| Formula | Theory | Remark | Result |
|---|---|---|---|
| amorphous Ge40As13S31Te16 | r2SCAN+rVV10 | a learned potential made the glass | harmonic c_V at 500 K 0.351 J/(g K); harmonic c_V at 600 K 0.354 J/(g K) |
| a-SiC:H (52 at.% Si, 23 at.% C and 25 at.% H, mass density 2.187 g cm⁻³) | r2SCAN+rVV10 | a learned potential made the glass | harmonic c_V at 500 K 1.08 J/(g K); harmonic c_V at 600 K 1.15 J/(g K) |
| a-Si–Al–La–Sr–O (18.6 at.% Si, 7.8 at.% Al, 6.3 at.% La, 4.5 at.% Sr and 62.8 at.% O) | r2SCAN+rVV10 | a learned potential made the glass | harmonic c_V at 100 K 0.225 J/(g K); harmonic c_V at 150 K 0.334 J/(g K); harmonic c_V at 200 K 0.422 J/(g K); harmonic c_V at 250 K 0.494 J/(g K); harmonic c_V at 300 K 0.551 J/(g K); harmonic c_V at 400 K 0.635 J/(g K) |
| a-Si–Zr–B–O (19.3 at.% Si, 7.9 at.% Zr, 7.3 at.% B and 65.5 at.% O) | r2SCAN+rVV10 | a learned potential made the glass | harmonic c_V at 100 K 0.246 J/(g K); harmonic c_V at 150 K 0.372 J/(g K); harmonic c_V at 200 K 0.478 J/(g K); harmonic c_V at 250 K 0.565 J/(g K); harmonic c_V at 300 K 0.638 J/(g K); harmonic c_V at 400 K 0.749 J/(g K) |
| a-Ge–In–Sn–Zn–O (11 at.% Ge, 10.6 at.% In, 10.6 at.% Sn, 4.4 at.% Zn and 63.4 at.% O) | r2SCAN+rVV10 | a learned potential made the glass | harmonic c_V at 500 K 0.484 J/(g K); harmonic c_V at 600 K 0.500 J/(g K) |
| a-SiTeS (atomic ratio Si:Te:S = 5:50:45) | r2SCAN+rVV10 | a learned potential made the glass | harmonic c_V at 500 K 0.304 J/(g K); harmonic c_V at 600 K 0.307 J/(g K) |
| a-Ca–Al–Si–O (16.6 at.% Ca, 15.8 at.% Al, 9.1 at.% Si and 58.5 at.% O) | r2SCAN+rVV10 | a learned potential made the glass | harmonic c_V at 500 K 0.925 J/(g K); harmonic c_V at 600 K 0.969 J/(g K) |
| a-Si–Al–Zr–O–N (21.9 at.% Si, 13.7 at.% Al, 3.5 at.% Zr, 40.2 at.% O and 20.7 at.% N) | r2SCAN+rVV10 | a learned potential made the glass | harmonic c_V at 500 K 0.894 J/(g K); harmonic c_V at 600 K 0.950 J/(g K) |
| a-Al–Si–O (19 at.% Al, 17.5 at.% Si and 63.5 at.% O) | r2SCAN+rVV10 | a learned potential made the glass | harmonic c_V at 100 K 0.251 J/(g K); harmonic c_V at 150 K 0.413 J/(g K); harmonic c_V at 200 K 0.552 J/(g K); harmonic c_V at 250 K 0.667 J/(g K); harmonic c_V at 300 K 0.762 J/(g K); harmonic c_V at 400 K 0.901 J/(g K) |
| a-GeTeSe (atomic ratio Ge:Te:Se = 5:79:16) | r2SCAN+rVV10 | a learned potential made the glass | harmonic c_V at 500 K 0.211 J/(g K); harmonic c_V at 600 K 0.212 J/(g K) |
| a-Si–La–Al–O–N (32.6 at.% Si, 5.6 at.% La, 2 at.% Al, 26.3 at.% O and 33.5 at.% N) | r2SCAN+rVV10 | a learned potential made the glass | harmonic c_V at 100 K 0.182 J/(g K); harmonic c_V at 150 K 0.300 J/(g K); harmonic c_V at 200 K 0.404 J/(g K); harmonic c_V at 250 K 0.493 J/(g K); harmonic c_V at 300 K 0.567 J/(g K); harmonic c_V at 400 K 0.677 J/(g K) |
| amorphous CoZrSiB alloy (atomic ratio Co:Zr:Si:B = 56:15:16:13) | r2SCAN meta-GGA | a learned potential made the glass | harmonic c_V at 500 K 0.449 J/(g K); harmonic c_V at 600 K 0.456 J/(g K) |
| amorphous Si58Ba26Zr16 oxide | r2SCAN+rVV10 | a learned potential made the glass | harmonic c_V at 500 K 0.604 J/(g K); harmonic c_V at 600 K 0.635 J/(g K) |
| amorphous C54Si46 at 2.310 g/cm³ | r2SCAN+rVV10 | a learned potential made the glass | harmonic c_V at 100 K 0.185 J/(g K); harmonic c_V at 150 K 0.366 J/(g K); harmonic c_V at 200 K 0.533 J/(g K); harmonic c_V at 250 K 0.673 J/(g K); harmonic c_V at 300 K 0.786 J/(g K); harmonic c_V at 400 K 0.945 J/(g K) |
| a-La–Al–Hf–O–N (20.2 at.% La, 12 at.% Al, 10.7 at.% Hf, 32 at.% O and 25.1 at.% N) | r2SCAN+rVV10 | a learned potential made the glass | harmonic c_V at 100 K 0.149 J/(g K); harmonic c_V at 150 K 0.214 J/(g K); harmonic c_V at 200 K 0.263 J/(g K); harmonic c_V at 250 K 0.300 J/(g K); harmonic c_V at 300 K 0.327 J/(g K); harmonic c_V at 400 K 0.361 J/(g K) |
| a-Sn–Ga–Zn–O (19.7 at.% Sn, 9.1 at.% Ga, 9.1 at.% Zn and 62.1 at.% O) | r2SCAN+rVV10 | a learned potential made the glass | harmonic c_V at 100 K 0.177 J/(g K); harmonic c_V at 150 K 0.262 J/(g K); harmonic c_V at 200 K 0.329 J/(g K); harmonic c_V at 250 K 0.379 J/(g K); harmonic c_V at 300 K 0.415 J/(g K); harmonic c_V at 400 K 0.462 J/(g K) |
| a-SiC:H (25 at.% Si, 48 at.% C and 27 at.% H, mass density 2.115 g cm⁻³) | r2SCAN+rVV10 | a learned potential made the glass | harmonic c_V at 100 K 0.190 J/(g K); harmonic c_V at 150 K 0.367 J/(g K); harmonic c_V at 200 K 0.544 J/(g K); harmonic c_V at 250 K 0.710 J/(g K); harmonic c_V at 300 K 0.858 J/(g K); harmonic c_V at 400 K 1.09 J/(g K) |
| amorphous Y37Si33Al30 oxynitride with 15% N | r2SCAN+rVV10 | a learned potential made the glass | harmonic c_V at 500 K 0.716 J/(g K); harmonic c_V at 600 K 0.751 J/(g K) |
| a-SiC2.448 (mass density 2.052 g cm⁻³) | r2SCAN+rVV10 | a learned potential made the glass | harmonic c_V at 100 K 0.215 J/(g K); harmonic c_V at 150 K 0.390 J/(g K); harmonic c_V at 200 K 0.549 J/(g K); harmonic c_V at 250 K 0.685 J/(g K); harmonic c_V at 300 K 0.800 J/(g K); harmonic c_V at 400 K 0.977 J/(g K) |
| a-Sn–Ga–Si–Zn–O (18.4 at.% Sn, 9.8 at.% Ga, 4.3 at.% Si, 3.6 at.% Zn and 63.8 at.% O) | r2SCAN+rVV10 | a learned potential made the glass | harmonic c_V at 100 K 0.175 J/(g K); harmonic c_V at 150 K 0.264 J/(g K); harmonic c_V at 200 K 0.334 J/(g K); harmonic c_V at 250 K 0.388 J/(g K); harmonic c_V at 300 K 0.429 J/(g K); harmonic c_V at 400 K 0.482 J/(g K) |
| a-GeSeS (atomic ratio Ge:Se:S = 25:8:67) | r2SCAN+rVV10 | a learned potential made the glass | harmonic c_V at 100 K 0.280 J/(g K); harmonic c_V at 150 K 0.366 J/(g K); harmonic c_V at 200 K 0.421 J/(g K); harmonic c_V at 250 K 0.456 J/(g K); harmonic c_V at 300 K 0.479 J/(g K); harmonic c_V at 400 K 0.504 J/(g K) |
| amorphous Ca7Zr2La alloy | r2SCAN meta-GGA | a learned potential made the glass; the alloy has partly unmixed; some cells are partly ordered | harmonic c_V at 500 K 0.410 J/(g K); harmonic c_V at 600 K 0.411 J/(g K) |
| a-AsSbTe (atomic ratio As:Sb:Te = 20:38:42) | r2SCAN+rVV10 | a learned potential made the glass | harmonic c_V at 500 K 0.215 J/(g K); harmonic c_V at 600 K 0.216 J/(g K) |
| amorphous Si14Ge5Se81 | r2SCAN+rVV10 | a learned potential made the glass | harmonic c_V at 500 K 0.338 J/(g K); harmonic c_V at 600 K 0.341 J/(g K) |
| amorphous NiWB alloy (atomic ratio Ni:W:B = 50:15:35) | r2SCAN meta-GGA | a learned potential made the glass | harmonic c_V at 100 K 0.165 J/(g K); harmonic c_V at 150 K 0.233 J/(g K); harmonic c_V at 200 K 0.280 J/(g K); harmonic c_V at 250 K 0.312 J/(g K); harmonic c_V at 300 K 0.335 J/(g K); harmonic c_V at 400 K 0.363 J/(g K) |
| a-AgGeTeSe (atomic ratio Ag:Ge:Te:Se = 7:26:22:45) | r2SCAN+rVV10 | a learned potential made the glass | harmonic c_V at 500 K 0.273 J/(g K); harmonic c_V at 600 K 0.274 J/(g K) |
| amorphous NiCuP alloy (atomic ratio Ni:Cu:P = 51:30:19) | r2SCAN meta-GGA | a learned potential made the glass | harmonic c_V at 100 K 0.248 J/(g K); harmonic c_V at 150 K 0.330 J/(g K); harmonic c_V at 200 K 0.374 J/(g K); harmonic c_V at 250 K 0.399 J/(g K); harmonic c_V at 300 K 0.414 J/(g K); harmonic c_V at 400 K 0.431 J/(g K) |
| amorphous Zn31Sn30In29Ga10 oxide | r2SCAN+rVV10 | a learned potential made the glass | harmonic c_V at 500 K 0.469 J/(g K); harmonic c_V at 600 K 0.483 J/(g K) |
| a-Hf–Ta–O (17.7 at.% Hf, 13.4 at.% Ta and 68.9 at.% O) | r2SCAN+rVV10 | a learned potential made the glass | harmonic c_V at 100 K 0.121 J/(g K); harmonic c_V at 150 K 0.177 J/(g K); harmonic c_V at 200 K 0.221 J/(g K); harmonic c_V at 250 K 0.254 J/(g K); harmonic c_V at 300 K 0.279 J/(g K); harmonic c_V at 400 K 0.311 J/(g K) |
| a-Zr–Ta–Si–Y–O (15.6 at.% Zr, 8.1 at.% Ta, 5.2 at.% Si, 3.6 at.% Y and 67.4 at.% O) | r2SCAN+rVV10 | a learned potential made the glass | harmonic c_V at 100 K 0.163 J/(g K); harmonic c_V at 150 K 0.250 J/(g K); harmonic c_V at 200 K 0.318 J/(g K); harmonic c_V at 250 K 0.369 J/(g K); harmonic c_V at 300 K 0.408 J/(g K); harmonic c_V at 400 K 0.459 J/(g K) |
| amorphous Al65Si35 oxynitride with 20% N | r2SCAN+rVV10 | a learned potential made the glass | harmonic c_V at 500 K 0.996 J/(g K); harmonic c_V at 600 K 1.06 J/(g K) |
| amorphous Sn64Ga27Mg9 oxide | r2SCAN+rVV10 | a learned potential made the glass | harmonic c_V at 100 K 0.167 J/(g K); harmonic c_V at 150 K 0.254 J/(g K); harmonic c_V at 200 K 0.322 J/(g K); harmonic c_V at 250 K 0.374 J/(g K); harmonic c_V at 300 K 0.413 J/(g K); harmonic c_V at 400 K 0.462 J/(g K) |